Computed values

YInAl2As4 (P4/mmm) was studied in DFT (PBEsol), where its cell volume (Z = 1) equals 168.5 Å³.

Within DFT (r2SCAN), Ti6MnCo (I4/mmm, no. 139) is found to have a cell volume of 240.4 Å³ and a number of formula units Z of 2.